According to r2SCAN+rVV10, SrPbO3 [Pnma] has a volume of the conventional unit cell of 313.8 Å³ and a number of atoms in the cell of 20. According to PBEsol, Ti2Pt2SiGe [P-4m2] has a volume of the unit cell (6 atoms) of 101.6 Å³ and a volume per atom of 16.94 Å³. According to r2SCAN, Gd2Co2In [Cmmm] has a cell volume of 214.4 Å³, a number of formula units Z of 2 and a volume per atom of 21.44 Å³. At the r2SCAN+rVV10 level, GdDyH2Br4 [P-6m2] shows a volume of the unit cell of 177.7 Å³ and a number of atoms in the cell of 8. At the r2SCAN level, YbAg2 [Fd-3m] shows a conventional cell volume (24 atoms) of 506.7 Å³. According to OFR2, Ag2In2TeSe3 [C2] has a volume of the conventional unit cell of 459.8 Å³ and a number of formula units Z of 2. According to r2SCAN, rocksalt NpAs has a volume of the conventional unit cell of 209.2 Å³ and a number of formula units Z of 4. According to HSE06+D3(BJ), Ag2S3 [R-3m] has a volume of the unit cell (hexagonal axes, Z = 3) of 252.2 Å³ and a volume per atom of 16.81 Å³. At the r2SCAN level, Li4Y5Tl4 [I4/m] shows a unit-cell volume (Z = 2) of 654.7 Å³ and a volume per atom of 25.18 Å³. According to PBEsol, In3GaAl2N6 [P1] has a conventional cell volume (24 atoms) of 310.1 Å³. At the HSE06 level, HfNbMoN3 [P312] shows a unit cell volume of 128.7 Å³ and a number of formula units Z of 2. According to r2SCAN, VWNiPt3 [Pmm2] has a unit cell volume of 85.02 Å³, a number of atoms in the cell of 6 and a volume per atom of 14.17 Å³. According to r2SCAN+D3(BJ)-ATM+SOC, Sc3In2Ga [P4/mmm] has a unit cell volume (6 atoms) of 124.2 Å³ and a volume per atom of 20.70 Å³. At the PBEsol level, Sb5Al2P2As5 [R3m] shows a cell volume V (hexagonal axes) of 1219 Å³, a number of formula units Z of 3 and a volume per atom of 29.03 Å³. At the PBE level, V5Pd [P6322] shows a unit cell volume (12 atoms) of 168.1 Å³. According to r2SCAN, AgV2Ga4 [I4/mmm] has a unit-cell volume (Z = 2) of 217.8 Å³. At the r2SCAN+rVV10 level, GeSn3C4 [Pmm2] shows a cell volume V of 125.0 Å³, a number of formula units Z of 1 and a volume per atom of 15.62 Å³. At the PBEsol level, Sc2SnSe4 [Fd-3m] shows a cell volume V (56 atoms) of 1499 Å³. At the r2SCAN+U level, Ba2CoTaO6 [P4/mbm] shows a cell volume V (20 atoms) of 269.6 Å³ and a volume per atom of 13.48 Å³. According to OFR2, VRh2Ir [P4/mmm] has a unit-cell volume (4 atoms) of 53.79 Å³ and a volume per atom of 13.45 Å³. According to r2SCAN+rVV10, RaPrCuS3 [Cmcm] has a cell volume V of 605.8 Å³ and a number of atoms in the cell of 24. At the PBEsol level, CdTe2 [Pa-3] shows a unit cell volume (12 atoms) of 361.1 Å³. At the r2SCAN level, W2N3 [P63/mcm] shows a volume of the unit cell (20 atoms) of 215.6 Å³. According to MACE-MPA-0 (machine-learned potential), LiLuPdSn [F-43m] has a unit-cell volume of 293.0 Å³ and a number of formula units Z of 4.